With PBEsol, we obtain for tetragonal VPd2Ni intermetallic in P4/mmm, tetragonal a cell volume V (4 atoms) of 52.27 Å³.
Calculations on TiPtZn2 in F-43m with r2SCAN yield a conventional cell volume of 232.8 Å³, a number of formula units Z of 4 and a volume per atom of 14.55 Å³.
With PET-OMat-S (machine-learned potential), we obtain for rhombohedral CaZnF2I2 in R-3m, rhombohedral a unit cell volume (hexagonal axes) of 631.1 Å³, a number of atoms in the cell of 18 and a volume per atom of 35.06 Å³.
With r2SCAN+rVV10, we obtain for tetragonal CaHBr in P4/nmm, tetragonal a cell volume (Z = 2) of 115.7 Å³.